DFT results

rhombohedral AgPt$_{8}$Ca$_{3}$ (R3m) by DFT (r2SCAN) → orbital-resolved DOS at E$_{F}$ for Ca 3d (eV⁻¹ per Ca atom) 0.22, orbital-resolved DOS at E$_{F}$ for Pt 5d (eV⁻¹ per Pt atom) 0.56, orbital-resolved DOS at E$_{F}$ for Ag 4d (eV⁻¹ per Ag atom) 0.024